{"formula": "Ba2Sr2As2O", "sg": "I4/mmm", "xc": "r2SCAN", "conventional cell volume (14 atoms) [Å³]": 415.9}
{"formula": "Ag2LaSbSe4", "sg": "Imma", "xc": "r2SCAN+rVV10", "cell volume (32 atoms) [Å³]": 795.2}